Calculated properties

Calculations on N substituting for Se in Ag2CdSiSe4 (space group I-42m, #121) with r2SCAN+rVV10 with HSE06 band edges (remark: further charges may be stable) yield an unpaired electron count at charge 0 of 1 and an unpaired electron count at charge -1 of 0.00.

With r2SCAN, we obtain for Rb4CuZn3F12 (space group I4/mmm, #139) an E_form of -2.70 eV per atom.

Calculations on V5Mn4P4 (space group I4/m, #87) with r2SCAN yield an average net Bader charge per V atom of 0.99 e, an average net Bader charge per Mn atom of 0.28 e and an average net Bader charge per P atom of -1.52 e.

Calculations on BaSrCa2Te4 (space group P2/m, #10) with r2SCAN+rVV10 yield a root-mean-square displacement of Ba along one axis at 298 K of 0.105 angstrom, a root-mean-square displacement of Sr along one axis at 298 K of 0.111 angstrom, a root-mean-square displacement of Ca along one axis at 298 K of 0.113 angstrom and a root-mean-square displacement of Te along one axis at 298 K of 0.105 angstrom.

Calculations on In5AlN3P3 (space group P3m1, #156) with LDA yield a N(E) within ~0.4 eV of E_F of 0.069 states/eV per atom.

Calculations on AgBiGe2S6 (space group C2/c, #15) with r2SCAN yield a principal component of the electric field gradient at the silver site of -15.8 ×10²¹ V/m², an electric field gradient asymmetry η at the silver nucleus of 0.32, a principal component of the electric field gradient at the bismuth site of -2.54 ×10²¹ V/m², an electric field gradient asymmetry η at the bismuth nucleus of 0.38, an unsigned quadrupole coupling constant (QCC) of Bi of 25.9 MHz and a highest nuclear quadrupole resonance frequency of bismuth of 4.27 MHz.

With r2SCAN+D3(BJ)-ATM, we obtain for MgScNS (space group P4/mmm, #123) (remark: doubtful) a mean high-frequency relative permittivity of 7.892 and a static refractive index n(0) averaged over directions of 2.809.

With r2SCAN, we obtain for Y2NiPt3Al2 (space group P3m1, #156) an Y 4d PDOS at E_F (states/eV/Y atom) of 0.62, a Ni 3d PDOS at E_F (states/eV/Ni atom) of 0.43, a Pt 5d PDOS at E_F (states/eV/Pt atom) of 0.15 and an Al 3p PDOS at E_F (states/eV/Al atom) of 0.60.

Calculations on La5IrAg2 (space group Pbam, #55) with r2SCAN yield an average Bader volume of La of 27.1 Å^3, an average Bader volume of Ir of 36.1 Å^3 and an average Bader volume of Ag of 35.3 Å^3.

Calculations on SiO2 (100) [P41212]/Cu2ZnSiTe4 (110) [I-42m] with r2SCAN+rVV10 yield a minimum distance across the interface d_min of 1.96 angstrom.

With MACE-MPA-0 (machine-learned potential), we obtain for a Hf6MoAl(100) slab (space group I4/mmm, #139) (4.5 Å thin film) a γ_surf of 1.56 J/m2.

Calculations on Sr3Pd3Ag (space group Cmcm, #63) with r2SCAN yield a DOS(E_F) of 0.39 per eV per atom.